DFT results

We ran DFT (r2SCAN) on α-V₃S and found that its highest phonon energy ħω_max is 57 meV.
When Zn₂PtMg (I4/mmm, tetragonal) is calculated with PBEsol with spin–orbit coupling, the highest phonon energy ħω_max is 38 meV.
When Sc5Sb4Te (I4/m) is calculated with PBEsol with spin–orbit coupling, the highest phonon energy ħω_max is 29 meV.
When n-type carriers in calcium stannate (CaSnO₃) (R3̄, rhombohedral) is calculated with PBEsol on HSE06 bands, the highest phonon energy ħω_max is 81 meV.